DFT results

* rhombohedral Cd3Cl8Hg (space group R-3m), Hg_i: r²SCAN+rVV10 with HSE06 band edges (remark: further charges may be stable) emission width at 300 K (hole capture at charge +1) 0.43 eV
* C12H8Br2CoN4 (space group P-1): r²SCAN+rVV10 hole mass (along a) 0.71 m_e
* tetragonal BaP2Zn2 (space group I4/mmm), conduction electrons: HSE06+SOC Seebeck coefficient at 300 K (doping 1e+18 per cm³) -368 μV/K, Seebeck coefficient at 300 K (doping 1e+19 per cm³) -180 μV/K, Seebeck coefficient at 300 K (doping 1e+20 per cm³) -53 μV/K
* monoclinic O4PuRb (space group P21/c): DFT (r2SCAN) energy above hull 0.0 meV/atom, cohesive energy 4.97 eV/atom, density 6.42 g/cm³, formation energy with spin-orbit coupling -2.490 eV/atom
* (1 1 0)-oriented monoclinic F5RhZn surface (space group C2/c), outermost layer Zn, subsurface F, from the bulk band edges: hybrid DFT (HSE06) surface ionization energy 9.2 eV
* trigonal Ge2PdPt2Y (space group P-3m1): DFT (r2SCAN) states at Fermi level with spin-orbit coupling 0.35 per eV per atom
* (1 0 0)-oriented tetragonal BBaCuLaO5 surface (space group P4bm), outermost layer half a layer of O, subsurface O, from the bulk band edges: hybrid DFT (HSE06) surface ionization energy 6.6 eV
* tetragonal NbTa4 (space group I4/m): PBEsol+SOC electron phonon coupling lambda 1.00, three lowest branches share of lambda 30 %, superconducting temperature 8.9 K, superconducting temperature anisotropic 9.1 K, superconducting temperature by McMillan's formula 9.0 K, superconducting temperature by Allen and Dynes formula 9.5 K [expt.: Nb0.2Ta0.8 (alloy, Im-3m): superconducting temperature = 4.65 K]
* rhombohedral Br8Co2Fr3 (space group R-3m): DFT (r2SCAN) mean spins with what they induce (Co) 3.49 μB
* orthorhombic B2InZr2 (space group Cmmm): DFT (r2SCAN) colour CIELAB (L*) 78, colour CIELAB (a*) -1, colour CIELAB (b*) 1, colour CIELAB (C*) 1
* Sc2NiGe2 (space group P4/mbm): DFT (r2SCAN) nearest neighbours (Ni–Ge) 2.43 Å, nearest neighbours (Sc–Ge) 2.69 Å
* tetragonal HgLiRbTe2 (space group I-4m2): DFT (r2SCAN) electronic permittivity by r2SCAN 6.73